Simulation summary

Formula	Symmetry	Functional	Result
Al2MgSe4	R-3m, No. 166	r2SCAN+rVV10	elastic compliance sum S11 + S12 at 0 K 8.09 1/TPa; S13 at 0 K -2.21 1/TPa; S33 at 0 K 23.7 1/TPa
orthorhombic dibarium silicate	Pnma, No. 62	r²SCAN	S11 at 0 K 8.00 1/TPa; S22 at 0 K 10.3 1/TPa; S33 at 0 K 10.9 1/TPa; S12 at 0 K -2.55 1/TPa; S13 at 0 K -2.61 1/TPa; S23 at 0 K -2.93 1/TPa
stannite-type Cu2SiTe4Zn	-	r2SCAN+rVV10	elastic compliance sum S11 + S12 at 0 K 13.5 1/TPa; S13 at 0 K -7.81 1/TPa; S33 at 0 K 21.2 1/TPa
calcite-type indium orthoborate	-	r²SCAN	elastic compliance sum S11 + S12 at 0 K 3.01 1/TPa; S13 at 0 K -1.77 1/TPa; S33 at 0 K 7.21 1/TPa
ilmenite-type MnNiO3	-	r2SCAN+U	elastic compliance sum S11 + S12 at 0 K 2.55 1/TPa; S13 at 0 K -1.06 1/TPa; S33 at 0 K 4.19 1/TPa
zinc(II) oxide	-	r²SCAN	elastic compliance sum S11 + S12 at 0 K 4.52 1/TPa; S13 at 0 K -2.27 1/TPa; S33 at 0 K 6.90 1/TPa